[PET-OMat-S (machine-learned potential)] Hf2TiVO8 (C2/m, No. 12): unit cell volume = 279.1 Å³, number of formula units Z = 2
[DFT (LDA)] WSe2 (P63mc, No. 186): unit cell volume = 238.7 Å³, number of atoms in the cell = 12
[PET-MAD-S 1.6+D3(BJ) (machine-learned potential)] CsRbKSb (F-43m): unit-cell volume = 645.3 Å³, number of formula units Z = 4
[PBEsol+D3] RbNa2Cu3P2 (R-3m, No. 166): conventional cell volume (hexagonal axes) = 456.9 Å³, number of atoms in the cell = 24
[DFT-PBE] YSc3O5 (Cmcm, No. 63): conventional cell volume = 429.5 Å³, number of formula units Z = 4, volume per atom = 11.93 Å³
[r2SCAN+D4] HfTi4Te10 (P-3m1, No. 164): unit cell volume = 425.9 Å³, number of formula units Z = 1
[DFT-PBEsol] SrAu2Si2 (I4/mmm): unit cell volume = 193.9 Å³, number of atoms in the cell = 10
[r2SCAN+rVV10] CeCI (C2/m, No. 12): unit-cell volume (12 atoms) = 318.4 Å³
[DFT-r2SCAN] CsYMgF6 (Imma): unit-cell volume (Z = 4) = 648.7 Å³
[r2SCAN+D3(BJ)-ATM] ScAsS4 (I-4, No. 82): conventional cell volume (12 atoms) = 298.3 Å³, volume per atom = 24.86 Å³
[DFT-r2SCAN] InAlMo2O8 (P-3m1, No. 164): volume of the conventional unit cell = 194.0 Å³, number of formula units Z = 1
[r2SCAN+D3(BJ)] GaB5N5P (P3m1, No. 156): cell volume V (12 atoms) = 120.5 Å³